First-principles data

* orthorhombic ordered CoGe1.5Si0.5 (space group Aem2): r²SCAN calculated band gap 0.00 eV
* orthorhombic Rb3TcO3 (space group Cmcm): HSE06 calculated band gap 3.07 eV
* orthorhombic Dy2S3 (space group Pnma), based on the r2SCAN crystal structure: HSE06 (remark: 4f levels left out) calculated band gap 1.48 eV; vs experimental value: band gap = 1.77 eV (orthorhombic)
* cubic ZrCu3S4 (space group P-43m): PBEsol calculated band gap 0.00 eV
* Sc4RuPd2Zn (space group R-3m): WC calculated band gap 0.00 eV
* tetragonal Zr8CuAgGa2 (space group P422): HSE06 calculated band gap 0.00 eV
* orthorhombic FrAuUTe3 (space group Cmcm): HSE06 calculated band gap 1.31 eV
* monoclinic USnF6 (space group P2/c): HSE06 calculated band gap 3.32 eV